Calculated properties

With r2SCAN, we obtain for HfS (P63/mmc) a magnetic moment of 0.00 μB per formula unit.

Calculations on MnFe2CoNi2 (P4/mmm) with PBEsol (remark: doubtful; another spin order may be lower) yield a magnetic moment of 7.40 μB per formula unit.